Simulation summary

Zn2SiGeN4 (Pc, no. 7) | MACE-MPA-0 (machine-learned potential) | unit cell volume: 179.8 Å³ | number of atoms in the cell: 16
Ca4Cu4SbAs3 (I4mm) | r²SCAN | unit cell volume (24 atoms): 487.5 Å³ | volume per atom: 20.31 Å³
Ba2Au4ZnGaIn2 (C222, no. 21) | MACE-MPA-0 (machine-learned potential) | unit cell volume (20 atoms): 510.1 Å³
ZrSc5N6 (C2/m, no. 12) | PET-OMat-S (machine-learned potential) | unit-cell volume: 278.7 Å³ | number of formula units Z: 2
CaMoN2 (P63/mmc, no. 194) | PET-MAD-S 1.6 (machine-learned potential) | unit cell volume: 90.06 Å³ | number of atoms in the cell: 8
V5Fe (Cmmm, no. 65) | HISS | unit cell volume: 147.1 Å³ | number of formula units Z: 2
MgInBr3 (Pnma) | r²SCAN | cell volume (Z = 4): 586.8 Å³
Cu3TiTe4 (P-43m, no. 215) | r²SCAN | volume of the unit cell: 208.0 Å³ | number of formula units Z: 1 | volume per atom: 26.00 Å³